| compound | symmetry | theory | DOS within ~0.2 eV of EF [states/eV per atom] |
|---|---|---|---|
| ScAlGe | Cmcm | MS1 | 0.295 |